Calculated properties

compound & symmetry & theory & isochoric heat capacity C_V at T = 50 K [J/(mol K)] & isochoric heat capacity C_V at T = 100 K [J/(mol K)] & isochoric heat capacity C_V at T = 200 K [J/(mol K)] & isochoric heat capacity C_V at T = 298 K [J/(mol K)] & isochoric heat capacity C_V at T = 600 K [J/(mol K)] & isochoric heat capacity C_V at T = 1000 K [J/(mol K)] \\
\hline
tetragonal Ag2SrBaSe2F2 & P4mm & r²SCAN & 85.6 & 144.8 & 181.6 & 191.2 & 197.6 & 198.4 \\
rhombohedral LuTlSe2 & R-3m & r²SCAN+rVV10 & 52.8 & 81.2 & 94.4 & 97.2 & 99.2 & 99.6 \\
PKU-5 (Al4B6O15) & - & r²SCAN & 18 & 80 & 228 & 338 & 503 & 572 \\
tetragonal AuCsO & I4/mmm & r²SCAN+rVV10 & 36.0 & 49.2 & 60.9 & 66.9 & 72.3 & 73.8 \\